Formula	Space group	Method	Remark	Result
crystalline HfW/amorphous Al2O3, with 2 O/nm² at the interface	-	r2SCAN	a learned potential made the glass	Φm,vac (separated metal slab) 4.238 eV; unrelaxed W_sep 3.343 J/m²
rhombohedral NaBaScB2O6	R-3	r2SCAN	-	computed energy band gap 4.63 eV